Simulation summary

TiNb2Ir5 (space group Pbam, No. 55)
functional: r²SCAN
hull distance: 59 meV per atom
cohesive energy Ec: 7.33 eV/atom
density of states at the Fermi energy: 0.54 per eV per atom
bare linear specific-heat coefficient γb: 10.24 mJ/(mol K²)
calculated density: 16.31 g/cc
formation energy with SOC: -0.674 eV/atom

YCu2Zn2 (space group P4/nmm)
functional: r²SCAN
hull distance: 67 meV per atom
cohesive energy Ec: 3.23 eV/atom
density of states at the Fermi energy: 0.47 per eV per atom
bare linear specific-heat coefficient γb: 5.55 mJ/(mol K²)
calculated density: 6.93 g/cc

MnAl2AsO8 (space group Cmmm, No. 65)
functional: r2SCAN+U
heat capacity Cv at 50 K: 7 J/(mol K)
heat capacity Cv at 100 K: 47 J/(mol K)
heat capacity Cv at 200 K: 142 J/(mol K)
heat capacity Cv at 298 K: 202 J/(mol K)
heat capacity Cv at 600 K: 269 J/(mol K)
heat capacity Cv at 1000 K: 288 J/(mol K)

Y2Ni2Al (space group Immm, No. 71)
functional: r²SCAN
hull distance: 0.0 meV per atom
cohesive energy Ec: 4.75 eV/atom
density of states at the Fermi energy: 0.58 per eV per atom
bare linear specific-heat coefficient γb: 6.85 mJ/(mol K²)
calculated density: 5.73 g/cc

TiPd8Zn2 (space group Immm)
functional: r²SCAN
hull distance: 69 meV per atom
cohesive energy Ec: 4.12 eV/atom
density of states at the Fermi energy: 0.36 per eV per atom
bare linear specific-heat coefficient γb: 9.3 mJ/(mol K²)
calculated density: 10.37 g/cc

ScZrAgIn (space group F-43m, No. 216)
functional: r²SCAN
hull distance: 85 meV per atom
cohesive energy Ec: 4.04 eV/atom
density of states at the Fermi energy: 0.44 per eV per atom
bare linear specific-heat coefficient γb: 4.20 mJ/(mol K²)
calculated density: 7.00 g/cc

Ru3Rh (space group Pm-3m, No. 221)
functional: PET-OMAD-S (machine-learned potential)
mean linear thermal expansivity at 300 K: 7.830 ×10⁻⁶ K⁻¹
overall Grueneisen parameter (T = 300 K): 2.500
CP(T = 300 K): 95.44 J/(mol K)
298.15 K entropy: 119.72 J/(mol K)

Mg4Rh2Ag3(10-10) surface (space group P-3m1, No. 164), film 11.5 angstroms in thickness
functional: PBEsol+DMFT
Sommerfeld parameter γ: 6.201 mJ/(mol K²)

WNiSi (space group Pnma, No. 62)
functional: r²SCAN
hull distance: 67 meV per atom
cohesive energy Ec: 6.12 eV/atom
density of states at the Fermi energy: 0.31 per eV per atom
bare linear specific-heat coefficient γb: 2.16 mJ/(mol K²)
calculated density: 11.95 g/cc
formation energy with SOC: -0.343 eV/atom

KBeTiTe3 (space group P2_1/m, No. 11)
functional: r2SCAN+rVV10
hull distance: 20 meV per atom
cohesive energy Ec: 3.71 eV/atom
density of states at the Fermi energy: 0.12 per eV per atom
bare linear specific-heat coefficient γb: 1.68 mJ/(mol K²)
calculated density: 4.60 g/cc
formation energy with SOC: -0.825 eV/atom

Sc2Ni2Sn (space group P4/mbm)
functional: r2SCAN, harmonic
upper-to-lower edge frequency ratio of the lowest phonon band gap (r2SCAN, 1 if no gap): 1
r2SCAN-calculated energy of zero-point motion: 29.1 meV per atom
vib. entropy (298 K, r2SCAN): 171.0 J/(mol K)

CuCr3O8 (space group C2/m, No. 12)
functional: r2SCAN+U
heat capacity Cv at 50 K: 30 J/(mol K)
heat capacity Cv at 100 K: 89 J/(mol K)
heat capacity Cv at 200 K: 172 J/(mol K)
heat capacity Cv at 298 K: 217 J/(mol K)
heat capacity Cv at 600 K: 271 J/(mol K)
heat capacity Cv at 1000 K: 288 J/(mol K)

Au10In3 with Bi substituted for 1 of the 6 In atoms
functional: r²SCAN
volume change vs. the unreacted elements: -5.95 %
energy of formation ΔEf: -0.0966 eV/atom
reaction energy for formation from competing phases: 0.013 eV/atom

YPtCuAl2 (space group I4mm, No. 107)
functional: r²SCAN
hull distance: 65 meV per atom
cohesive energy Ec: 5.00 eV/atom
density of states at the Fermi energy: 0.53 per eV per atom
bare linear specific-heat coefficient γb: 6.25 mJ/(mol K²)
calculated density: 7.51 g/cc
formation energy with SOC: -0.816 eV/atom

CaMn2NP (space group Cmcm)
functional: PBEsol+DMFT
Sommerfeld parameter γ: 38.215 mJ/(mol K²)

YCrSeO6 (space group P-31c, No. 163)
functional: r2SCAN+U
heat capacity Cv at 50 K: 16.2 J/(mol K)
heat capacity Cv at 100 K: 52.2 J/(mol K)
heat capacity Cv at 200 K: 117.9 J/(mol K)
heat capacity Cv at 298 K: 159.3 J/(mol K)
heat capacity Cv at 600 K: 204.3 J/(mol K)
heat capacity Cv at 1000 K: 216.9 J/(mol K)

CoU2S5 (space group C2/c, No. 15)
functional: r²SCAN
S_vib(50 K): 32.0 J/(mol K)
S_vib(100 K): 89.6 J/(mol K)
S_vib(200 K): 190.4 J/(mol K)
S_vib(298 K): 260.8 J/(mol K)
S_vib(600 K): 395.2 J/(mol K)
S_vib(1000 K): 495.2 J/(mol K)

Zr2TiZn3, thin film exposing the (101) face, ≈12-Å-thick layer, film plane {310} in the underlying cubic frame, outermost Zn exchanged for Mg
functional: PBEsol+DMFT
Sommerfeld parameter γ: 18.150 mJ/(mol K²)

Mg2Co12B7 (space group Pm, No. 6)
functional: r²SCAN
hull distance: 107 meV per atom
cohesive energy Ec: 5.02 eV/atom
density of states at the Fermi energy: 0.57 per eV per atom
bare linear specific-heat coefficient γb: 28.4 mJ/(mol K²)
calculated density: 7.02 g/cc

Pt2AgGe4 (space group C2/m, No. 12)
functional: r²SCAN
hull distance: 105 meV per atom
cohesive energy Ec: 4.44 eV/atom
density of states at the Fermi energy: 0.33 per eV per atom
bare linear specific-heat coefficient γb: 5.46 mJ/(mol K²)
calculated density: 10.06 g/cc
formation energy with SOC: -0.179 eV/atom

Ni4B3 (space group C2/c, No. 15)
functional: r²SCAN
heat capacity Cv at 50 K: 15.4 J/(mol K)
heat capacity Cv at 100 K: 54.6 J/(mol K)
heat capacity Cv at 200 K: 107.8 J/(mol K)
heat capacity Cv at 298 K: 135.1 J/(mol K)
heat capacity Cv at 600 K: 162.4 J/(mol K)
heat capacity Cv at 1000 K: 170.1 J/(mol K)
measured: Ni4B3 (phase not stated): heat capacity 128.12 J/(mol K) (298 K)

CdGeAsP (space group Cc, No. 9)
functional: r²SCAN
S_vib(50 K): 18.8 J/(mol K)
S_vib(100 K): 48.8 J/(mol K)
S_vib(200 K): 98.4 J/(mol K)
S_vib(298 K): 133.6 J/(mol K)
S_vib(600 K): 200.0 J/(mol K)
S_vib(1000 K): 250.4 J/(mol K)

NiAs-type TiS
functional: r2SCAN, harmonic
upper-to-lower edge frequency ratio of the lowest phonon band gap (r2SCAN, 1 if no gap): 1
r2SCAN-calculated energy of zero-point motion: 48.3 meV per atom
vib. entropy (298 K, r2SCAN): 45.0 J/(mol K)
measured: standard entropy 13.5 cal/(mol K) (298 K)

BaYMn2O5 (space group P4/nmm, No. 129)
functional: r2SCAN+U
S_vib(50 K): 14.4 J/(mol K)
S_vib(100 K): 54.9 J/(mol K)
S_vib(200 K): 140.4 J/(mol K)
S_vib(298 K): 209.7 J/(mol K)
S_vib(600 K): 351.9 J/(mol K)
S_vib(1000 K): 462.6 J/(mol K)